Calculated properties

When monoclinic Na2Lu(CO3)(PO4) (space group P21/m) is calculated with r²SCAN, the Na-site Vzz is -0.91 ×10²¹ V/m², the electric field gradient asymmetry η at the sodium nucleus is 0.51, the abs(CQ) for Na is 2.30 MHz, the highest nuclear quadrupole resonance frequency of sodium is 1.20 MHz, the Lu-site Vzz is 18.0 ×10²¹ V/m² and the electric field gradient asymmetry η at the lutetium nucleus is 0.14. When orthorhombic Ca6PtAu (space group Amm2) is calculated with r²SCAN, the real part of the relative permittivity at 633 nm is -8.5 and the imaginary dielectric function ε2(633 nm) is 8.1. When amorphous Hf87Lu13 oxynitride with 31% N is calculated with r2SCAN+rVV10 (remark: a learned potential made the glass), the density is 9.84 g/cm³. When rhombohedral ZrTi2TaN4 (space group R3m) is calculated with r²SCAN, the volume is 10.4 Å^3/atom. We ran r2SCAN with HSE06 band edges on Ni3Sb on AlAs(001) (remark: this method failed its lab check) and found that its φBn is 0.99 eV and its φBp is 1.01 eV. When orthorhombic Zr2CoPt (space group Pmc21) is calculated with r²SCAN, the stiffness matrix element C44 is 33.3 GPa, the stiffness matrix element C55 is 68.2 GPa and the stiffness matrix element C66 is 60.9 GPa. When La_{Sr} (next to 12 Al and 4 Sr) in trigonal ordered Sr0.75Ca0.25Al2 (space group P3m1) (1 out of 9) is calculated with mBEEF, the DOS near EF (about ±0.4 eV) is 0.458 states/eV per atom. We ran r²SCAN on tetragonal SrMg2Au2 (space group I4/mmm) and found that its Sr-site Vzz is 3.27 ×10²¹ V/m², its electric field gradient asymmetry η at the strontium nucleus is 0.00, its abs(CQ) for Sr is 24.1 MHz, its highest nuclear quadrupole resonance frequency of strontium is 4.02 MHz and its Mg-site Vzz is 0.03 ×10²¹ V/m². We ran HSE06 on a (100)-oriented tetragonal WZnAl2 surface (space group I-4m2) (d_slab = 5.5 Å) (remark: doubtful: it includes the strain energy of another functional's geometry) and found that its γ_surf is 2.47 J m-2. When Se in place of Si at the interface of TiSi(010) on Si(110) (0.8×10¹⁴ per cm²) is calculated with r²SCAN (remark: the contact is strongly strained; an idealized interface; this method failed its lab check), the dopant segregation energy (interface minus Si bulk) is -2.36 eV and the segregation energy E_seg from the TiSi interior is -1.70 eV. When tetragonal NbNi12Sb3 (space group P4/mmm) is calculated with r²SCAN, the bulk modulus is 191 GPa. We ran r²SCAN on hexagonal InTi4N2S (space group P-6m2) and found that its absorption cross section per unit volume of a small sphere in water from 400 to 700 nm is 17 μm²/μm³ and its absorption cross section per unit volume of a small sphere in water from 700 to 1350 nm is 5.3 μm²/μm³. We ran r2SCAN + SOC on rhombohedral Ag3MnSc3S8 (space group R-3m) and found that its magnetocrystalline anisotropy constant is 0.020 MJ/m³ and its magneto-crystalline anisotropy energy E_MCA is 0.037 meV per magnetic atom. We ran r²SCAN on Sc2Ti2C3 (space group C2/m) (remark: the magnetic order is undecided) and found that its maximum on-site magnetic moment is 0.04 μB, its magnetization is 0.05 T and its absolute DOS spin polarization at EF is 27 %. We ran r²SCAN on hexagonal Hf3Zr3NiSn2 (space group P-62m) and found that its bare intraband plasma frequency ħω_p is 3.74 eV, its smallest principal value of unscreened ħω_p is 1.99 eV, its energy of the lowest plasmon mode is 16.67 eV, its solar absorptance of an opaque sample is 47 %, its T_lum (film thickness 10 nm) is 28 % and its bandwidth of hyperbolic dispersion is 0.00 eV. We ran r²SCAN on orthorhombic CaAg2 (space group Imma) and found that its reflectivity at 450 nm is 72 %, its reflectivity at 550 nm is 76 %, its reflectivity at 633 nm is 74 % and its reflectivity at 650 nm is 73 %.